{"formula": "NiCr3V4", "sg": "Pmmm", "xc": "r2SCAN meta-GGA", "Curie point temperature [K]": 1370, "mean-field transition temperature TMF [K]": 1930, "Weiss temperature θW [K]": -3030, "spin-wave bandwidth [meV]": 706}
{"formula": "PtIrNi6", "sg": "P4/mmm", "xc": "r2SCAN meta-GGA", "Curie point temperature [K]": 739, "mean-field transition temperature TMF [K]": 987, "Weiss temperature θW [K]": 936, "spin-wave bandwidth [meV]": 1230}
{"formula": "LiY2CrO6", "sg": "P21/c", "xc": "r2SCAN+U", "Curie point temperature [K]": 32, "mean-field transition temperature TMF [K]": 42, "Weiss temperature θW [K]": 42, "spin-wave bandwidth [meV]": 35, "Dsw [meV Å²]": 94, "exchange stiffness constant [pJ/m]": 0.35}